DFT results

formula; space group; system; theory; remark; maximum S²σ/τ at room temperature [×10¹⁰ W/(m K² s)]; maximum S²σ/τ at 600 K [×10¹⁰ W/(m K² s)]; maximum S²σ/τ at 900 K [×10¹⁰ W/(m K² s)]
DyH3; P-3c1; electrons; r²SCAN + spin-orbit coupling; The undoped crystal's own electrons and holes change the coefficient by 10 μV/K or more up to 10¹⁹ per cm³ at 300 K, up to 10²⁰ at 600 K and up to 10²⁰ at 900 K, and the second set's often at heavier doping and lower temperature too. Those values, of which some even have their sign reversed, hang on the gap, and on giving electrons and holes the same relaxation time. r2SCAN can close a real gap. In the DFT code and without spin-orbit coupling, HSE06 gives these bands a gap of 0.22 eV; 2.3; 6.9; 12
BaMgH4; Cmcm; holes; r²SCAN + spin-orbit coupling; -; 3.1; 8.5; 15